At the PBE level, SrCu2As2 (space group I4/mmm) shows a volume of the conventional unit cell of 194.3 Å³ and a number of formula units Z of 2.
According to PET-OMat-S (machine-learned potential), hexagonal Co2Ge (space group P63/mmc) has a unit-cell volume (6 atoms) of 69.45 Å³ and a volume per atom of 11.58 Å³.
According to MACE-MPA-0 (machine-learned potential), Mg4In3 (space group Immm) has a unit-cell volume (14 atoms) of 328.8 Å³.
At the PBE level, In5GaP6 (space group P31m, No. 157) shows a volume of the unit cell (Z = 1) of 305.0 Å³.
At the rigid-ion Morse (force field) level, Ba2ZrTiO6 (space group Amm2, No. 38) (remark: doubtful) shows a unit cell volume of 277.0 Å³ and a number of formula units Z of 2.
According to r2SCAN, Ni2AlSi2 (space group P-3m1, No. 164) has a unit cell volume of 62.55 Å³ and a number of atoms in the cell of 5.
According to PET-MAD-S 1.6+D3(BJ) (machine-learned potential), Sc2Se3 (space group P2_1/m, No. 11) has a cell volume of 240.9 Å³, a number of atoms in the cell of 10 and a volume per atom of 24.09 Å³.
At the r2SCAN+rVV10 level, AlTe (space group P6_3/mmc, No. 194) shows a unit cell volume (8 atoms) of 251.4 Å³.
At the r2SCAN+rVV10 level, CsNaS (space group P4/nmm, No. 129) shows a cell volume of 176.9 Å³ and a number of formula units Z of 2.
At the r2SCAN+rVV10 level, Ga2SnS3 (space group P3m1, No. 156) shows a unit cell volume of 144.4 Å³, a number of atoms in the cell of 6 and a volume per atom of 24.06 Å³.
At the r2SCAN+D4 level, GaBAsSb (space group P3m1, No. 156) shows a cell volume V (12 atoms) of 245.6 Å³ and a volume per atom of 20.47 Å³.
According to PET-OMat-S (machine-learned potential), Ni2CuAl3 (space group Cmmm, No. 65) has a cell volume (12 atoms) of 148.4 Å³ and a volume per atom of 12.37 Å³.
According to PET-OMat-S (machine-learned potential), Ru2PtNiAl4 (space group P4mm, No. 99) has a unit cell volume (Z = 1) of 107.8 Å³.
At the PBE level, Hf2TiO6 (space group Immm, No. 71) shows a cell volume of 187.5 Å³ and a number of formula units Z of 2.
At the r2SCAN level, Sc2Au3 (space group I4/mmm, No. 139) shows a cell volume V (Z = 2) of 187.8 Å³.
At the r2SCAN+rVV10 level, CoSeBr (space group Pmmn, No. 59) shows a cell volume of 125.6 Å³ and a number of atoms in the cell of 6.
According to SevenNet-l3i5 (machine-learned potential), LiHF2 (space group R-3m) has a unit cell volume (hexagonal axes, Z = 3) of 106.8 Å³.
At the r2SCAN+U level, LaMn3Rh4O12 (space group Im-3, No. 204) shows a unit cell volume (Z = 2) of 427.2 Å³ and a volume per atom of 10.68 Å³.
According to LDA, MnCoPd2 (space group C2/m, No. 12) has a cell volume of 103.2 Å³ and a number of formula units Z of 2.
According to PW91, NaBr (space group Pm-3m, No. 221) has a cell volume V (2 atoms) of 50.66 Å³.
According to r2SCAN, TiMo6Se2S6 (space group R-3, No. 148) has a cell volume V (hexagonal axes, Z = 3) of 818.1 Å³.
At the r2SCAN level, CaPrAlO4 (space group Cmcm, No. 63) shows a cell volume of 332.1 Å³ and a number of formula units Z of 4.
At the PBEsol level, SiTi (space group Fm-3m, No. 225) shows a unit-cell volume (8 atoms) of 128.3 Å³.
At the r2SCAN level, SrSi6N8 (space group Imm2, No. 44) shows a cell volume (Z = 2) of 351.9 Å³.